When Pb₆Rh [P4/mmm] is calculated with r²SCAN, the magnetic moment per formula unit is 0.00 μB. When BaVI4 [P2/m] is calculated with GGA-PBEsol (remark: another spin order may be lower), the magnetic moment per formula unit is 3.0 μB. When Co₇Mo₈O₄₈PtSr₁₆ [P1̄] is calculated with r2SCAN+U, the magnetic moment per formula unit is 3.00 μB. When LaTa2O6 [C2/c] is calculated with r²SCAN (remark: the magnetic order is undecided), the magnetic moment per formula unit is 0.00 μB. When Al₃Cu₄O₃₂S₈Sc [C2/m] is calculated with r2SCANh, the magnetic moment per formula unit is 0.00 μB. We ran HSE06+D3 on Cu2MgSiSe2S2 [C2] and found that its magnetic moment per formula unit is 0.00 μB. We ran r²SCAN on BiCu₂F₈Na [I422] and found that its magnetic moment per formula unit is 0.00 μB. When Mg2Ti5ReN8 [Immm] is calculated with r²SCAN (remark: the magnetic order is undecided), the magnetic moment per formula unit is 0.00 μB. We ran r²SCAN on Fe₄Ir₇Mo [R3m] and found that its magnetic moment per formula unit is 0.00 μB. When T′-La2CuO4 [I4/mmm] is calculated with GGA-PBE, the magnetic moment per formula unit is 0.00 μB. When Mo₃NiS₁₄W₄ [R3] is calculated with r2SCAN+rVV10, the magnetic moment per formula unit is 0.00 μB. When K₃NaO₁₂Tc₂W₂ [P6₃/mmc] is calculated with r2SCAN+rVV10, the magnetic moment per formula unit is 0.00 μB. We ran r²SCAN on Ag₂AsMn₂S₆ [C2/m] (remark: not the ground state) and found that its magnetic moment per formula unit is 7.00 μB. When CoMoSi [F4̄3m] is calculated with GGA-PBEsol (remark: another spin order may be lower), the magnetic moment per formula unit is 0.55 μB. We ran HSE on MgNiZrTi3O10 [P-1] and found that its magnetic moment per formula unit is 0.00 μB. When Al₃Fe₂ [I4/mmm] is calculated with r2SCAN+rVV10 (remark: doubtful), the magnetic moment per formula unit is 0.11 μB. We ran r²SCAN on NPr [Fm3̄m] (remark: other calculations of this phase find no net moment) and found that its magnetic moment per formula unit is 1.99 μB. When CuBS2 [I-42d] is calculated with r2SCANh, the magnetic moment per formula unit is 0.00 μB. When Mn₃S₆Ti [R3] is calculated with r²SCAN, the magnetic moment per formula unit is 13.0 μB. When B₂Mn₅Si [I4/mcm] is calculated with r²SCAN, the magnetic moment per formula unit is 9.67 μB. When AlB₂ [Immm] is calculated with r²SCAN, the magnetic moment per formula unit is 0.00 μB. We ran r²SCAN on BGe₆In₈O₂₈P [Cm] and found that its magnetic moment per formula unit is 0.00 μB. We ran r²SCAN on LaO₄Ta [C2/c] and found that its magnetic moment per formula unit is 0.00 μB. We ran DFT-LDA on MoVS2Se2 [P-6m2] and found that its magnetic moment per formula unit is 0.51 μB. When 1T-Se₂Ta is calculated with vdW-DF3-opt2, the magnetic moment per formula unit is 0.00 μB. We ran HSE on MnCo5Ni4 [Pmmm] (remark: another spin order may be lower) and found that its magnetic moment per formula unit is 17.36 μB. When CMoN₂Ta₂ [Amm2] is calculated with r²SCAN, the magnetic moment per formula unit is 0.00 μB. When CdPdSm [P6̄2m] is calculated with r²SCAN (remark: 4f moments left out), the magnetic moment per formula unit is 0.00 μB. When Cr₈O₂₁ [P1̄] is calculated with r2SCAN+U, the magnetic moment per formula unit is 0.00 μB. When CrFe₃ [Pm3̄m] is calculated with OFR2, the magnetic moment per formula unit is 2.42 μB. We ran DFT-LDA on Co₄GeRu₄Si₃ [Pm] (remark: another spin order may be lower) and found that its magnetic moment per formula unit is 1.16 μB. We ran r2SCAN+D3(BJ) on C₁₀H₈Cl₂CuI₂N₂ [P1̄] (remark: other calculations of this phase find no net moment) and found that its magnetic moment per formula unit is 1.0 μB.